Simulation summary

crystal; space group; case; experiment; functional; γ_el [mJ/(mol K²)]
LaTiPt2Zn; I-4m2; ε_biax = +0.75% in the (100) plane; -; PBEsol+DMFT; 14.965
FeSi; Pm-3m; -; FeSi (cubic, P213): Sommerfeld coefficient = 5.1 mJ/(mol K²) (linear term below 0.1 K, from defect-induced carriers); PBEsol+DMFT; 1.678
Pd2Se3; R-3c; -; -; PBEsol+DMFT; 6.035
Pt5Pd; P4/mmm; -; -; PBEsol+DMFT; 25.650
anti-NiAs-type NbN; -; pressure: 10 GPa; NbN (phase not stated) at ambient pressure: Sommerfeld coefficient = 2.6 mJ/(mol K²) (low-temperature specific heat); PBEsol+DMFT; 0.994
Pd2Ag; I4/mmm; -; -; PBEsol+DMFT; 4.488
Ti5Si; R32; pressure: 2.5 GPa; -; PBEsol+DMFT; 13.740
Sr2Rh4NiBi3; P-4m2; cell parameters taken from Sr2Rh4NiSb3; -; PBEsol+DMFT; 24.66
Ti2IrSi2; Immm; -; -; PBEsol+DMFT; 11.805
TiGaSi; Cmcm; -; -; PBEsol+DMFT; 4.209
Ta6PdPt; Pm-3; +1.6% uniaxial strain along [111], other dimensions held; -; PBEsol+DMFT; 16.808
V7Fe6; R-3m; (10-11)-oriented surface, slab thickness = 4.0 Å; -; PBEsol+DMFT; 214.1